compound & space group & theory & total spin magnetization (SOC included, 4f moments excluded) [μB per formula unit] \\
\hline
Ho$_{5}$NiSb$_{2}$ & Pnma & r2SCAN+rVV10 & 0.82 \\